At the HSE06 level, the titanium tungsten oxide TiWO<sub>4</sub> (P2/m) shows a calculated E<sub>g</sub>^dir of 0.79 eV.

According to r²SCAN+rVV10, α-BeCl2 (Ibam) has a 3p-projected electron count per Cl site in the occupied bands of 5.3 and a DOS-weighted average of E − E<sub>VBM</sub> over occupied Cl 3p states of -1.75 eV.

According to PBEsol, NiAs-type AlP (P6<sub>3</sub>/mmc) (pressurized to 8 GPa) has a lowest zone-center optical phonon frequency (negative if imaginary) of 225.4 cm^-1.

At the r2SCAN level, the (100) face of cesium rubidium arsenide CsRb<sub>2</sub>As (Fm-3m) shows an E<sub>vac</sub> − E<sub>F</sub> of 1.69 eV.